DFT-r2SCAN predicts that Au2 Ba8 Pt1 Rh1(101̄) surface (space group P2/m, no. 10) (outermost layer 2 Ba, subsurface 2 Ba and RhPtAu₂) has a workfunction of 2.43 eV.
r2SCAN+rVV10 predicts that SnSe(100) [Pnma]/tetragonal HfO₂(100) has an ideal work of separation of 0.77 J/m^2, a d_min (film–substrate) of 2.29 Å and an interfacial dipole energy of 0.51 eV.
HSE06+SOC predicts that p-type conduction in Rb2 Se2 (space group P6̄2m, no. 189) has a (PF/τ)_max (300 K) of 10 ×10¹⁰ W/(m K² s), a (PF/τ)_max (600 K) of 22 ×10¹⁰ W/(m K² s) and a (PF/τ)_max (900 K) of 28 ×10¹⁰ W/(m K² s).
optB86b-vdW gives PdSe2I6 (space group P-1) an interchain binding energy of 238 meV/Å and a ΔE (isolated chain − lowest-energy solid) of 290 meV/Å.
DFT-r2SCAN predicts that selenium on the oxygen site in rutile VO₂ (Se doping level: 25%) has a density of states within about 0.4 eV of the Fermi energy of 0.423 states/eV per atom, a spin polarisation in the vicinity of the Fermi level of 80.96 %, a total magnetic moment per cell of 2.016 μ_B and a maximum spin magnetic moment on a single atom of 1.101 μ_B.
DFT-r2SCAN predicts that HfCoAs (space group F-43m) (at 600 K) has a phononic part of the thermal conductivity of 9.4 W m⁻¹ K⁻¹, an isotopically pure lattice thermal conductivity of 9.4 W m⁻¹ K⁻¹, a lattice thermal conductivity at a grain size of 100 nm of 6.3 W m⁻¹ K⁻¹, a thermal diffusivity of the lattice of 3.7 mm²/s, an isochoric volumetric heat capacity of 2.54 MJ/(m³ K) and a mode-heat-capacity-weighted average anharmonic linewidth as a percentage of frequency of 1.1.
In the lab, TaS (phase not stated) shows a density of 9.2 g/cm³. DFT-r2SCAN gives TaS (space group R-3m) a mass density of 8.95 g/cm^3, a cohesive energy per atom of 6.34 eV per atom and a DOS at EF of 0.248 per eV per atom.
HSE06+D3 gives Ba1 Cu1 Er2 O5 (space group Pnma, no. 62) an enthalpy of formation of -2.98 eV per atom.
DFT-r2SCAN gives pyrite-type ZnSe₂ a frequency of the strongest Raman-active phonon of 271 1/cm, a percentage of the total Raman spectral area in the strongest line of 54, an absolute Raman scattering efficiency of the strongest line of 12000 ×10⁻⁹ per cm per sr, a total Raman efficiency S_tot of 22000 ×10⁻⁹ per cm per sr and an orientationally averaged clamped-ion permittivity of 10.22.
DFT-r2SCAN gives O4 Pd1 Rb4 (space group C2/m, no. 12) a computed insulating-spin bandgap of 2.90 eV.
r2SCAN shifted to the HSE06 gap gives Cd1 I1 O2 Sb1 (space group P2₁/m, no. 11) a computed onset energy in excess of the band gap Eg of 0.44 eV, a photon energy hν at the 10 per micron onset of direct absorption of 3.73 eV, a direct optical absorption coefficient α at λ = 589 nm of 0.00 per μm and an ideal solar cell efficiency for a 0.5 μm thick absorber with direct absorption only of 6.1 %.
DFT-r2SCAN gives MoRu3 (space group P63/mmc) a lowest optical phonon frequency at Γ (imaginary shown as negative) of 119.5 1/cm.
DFT-r2SCAN gives C1 Cr2 Ta1 (space group Cmmm, no. 65) a lowest optical phonon frequency at Γ (imaginary shown as negative) of 132.7 1/cm.
DFT-PBEsol gives Cd1 O6 Pt1 Sn2 (space group Cmmm, no. 65) (+1.5% uniaxial strain parallel to [001]) a density of states within about 0.2 eV of the Fermi energy of 0.076 states/eV per atom, a strain-induced change in total energy of 1.824 meV atom⁻¹ and a σ_uniaxial (tensile > 0) of 3.107 GPa.
DFT-r2SCAN predicts that Ba3 Pd3 Sn2 (space group Pnma, no. 62) has a density of states at the Fermi level with spin-orbit coupling of 0.47 per eV per atom.
DFT-r2SCAN gives Ti16BC15 (space group Im-3m) (no spin) a mass density of 4.86 g/cm^3, a cohesive energy per atom of 7.05 eV per atom and a DOS at EF of 0.141 per eV per atom.
SG4 gives Mo1 N1 Zr1 (space group P4/nmm, no. 129) a lowest optical phonon frequency at Γ (imaginary shown as negative) of 137.6 1/cm.
DFT-r2SCAN gives As2 Ga1 Li1 Na2 (space group Cmce, no. 64) an effective electron mass in the b direction of 0.17 mₑ, a c-axis electron effective mass of 0.18 mₑ and an effective electron mass in the a direction of 0.18 mₑ.
DFT-HSE06 gives calcium on the hafnium site complexed with strontium on the hafnium site in baddeleyite-type HfO₂ (remark: the host may rearrange around Ca_Hf–Sr_Hf(-1); the host may rearrange around Ca_Hf(0)) a pairing energy (Ca_Hf⁰ + Sr_Hf⁻¹ → (Ca_Hf–Sr_Hf)⁻¹, > 0 is attractive) of 1.14 eV.
mBEEF gives Ge1 Si3 (space group P3m1, no. 156) (-2.4% (0001) biaxial strain) a volume of 19.6 Å³/atom.
DFT-r2SCAN predicts that As2 Ba1 Cu4 (space group Cmmm, no. 65) has a lowest optical phonon frequency at Γ (imaginary shown as negative) of 37.31 1/cm.
r2SCAN+rVV10 gives TiSi(210) (FeB structure) with a W(110) overlayer an ideal work of separation of 4.40 J/m^2, an effective work of adhesion min(W_sep, 2γ_metal) of 4.40 J/m^2, an equilibrium contact angle of 83 deg and an interfacial separation of 1.89 Å.
DFT-r2SCAN predicts that Cl1 Mg2 O4 P1 (space group Pna2₁, no. 33) has an incompressibility of 82 GPa.
r2SCAN shifted to the HSE06 gap predicts that Na4In3GaS8 (space group R-3m) has a computed onset energy in excess of the band gap Eg of 0.78 eV, a photon energy hν at the 10 per micron onset of direct absorption of 4.05 eV, a direct optical absorption coefficient α at λ = 589 nm of 0.00 per μm and an ideal solar cell efficiency for a 0.5 μm thick absorber with direct absorption only of 4.3 %.
r2SCAN+rVV10 with HSE06 band edges predicts that Fm-3m NiO(100) on P4/nmm LaCuOS(001) has a valence-band offset (NiO minus LaCuOS) of -1.47 eV and a conduction-band offset (NiO minus LaCuOS) of 0.306 eV.
DFT-PBEsol predicts that F6 In1 Na1 Rb2 (space group I4/m, no. 87) (+3.6% (110) biaxial strain) has a static relative permittivity of 10.4.
DFT-r2SCAN predicts that Ba4InNbO8 (space group Cmmm) has a single-axis rms displacement u_rms (Ba, 298 K) of 0.086 Å, a single-axis rms displacement u_rms (In, 298 K) of 0.063 Å, a single-axis rms displacement u_rms (Nb, 298 K) of 0.062 Å and a single-axis rms displacement u_rms (O, 298 K) of 0.102 Å.
MACE-MPA-0 (machine-learned potential) gives As1 C2 Sn1 Ta4 (space group P6̄m2, no. 187) a lowest optical phonon frequency at Γ (imaginary shown as negative) of 52.54 1/cm.
r2SCAN+rVV10 predicts that As3 Mg2 P1 Sn2 (space group C2, no. 5) has a magnetization M of 0.00 μB per atom.
DFT-r2SCAN gives Ag1 Ge2 In3 La3 (space group P6̄2m, no. 189) (remark: metallic, and in good metals electrons carry most of the heat) a bulk/shear modulus ratio of 2.08, a longitudinal elastic wave velocity (vl) of 3.84 km s⁻¹, a S-wave velocity VS of 2.08 km s⁻¹, an average sound speed v_avg of 2.32 km s⁻¹, a TD of 235 K and a minimum phonon thermal conductivity of 0.51 W m⁻¹ K⁻¹.
DFT-r2SCAN gives B1 Eu1 Li1 S3 (space group Pnma, no. 62) a local magnetic moment on Eu of 6.81 μ_B.
r2SCAN+rVV10 predicts that C8H4O4Sn (space group C2) has a mean phonon frequency ⟨ω⟩ for Sn atoms of 112 1/cm, a mean phonon frequency ⟨ω⟩ for H atoms of 1660 1/cm, a mean phonon frequency ⟨ω⟩ for C atoms of 888 1/cm and a mean phonon frequency ⟨ω⟩ for O atoms of 487 1/cm.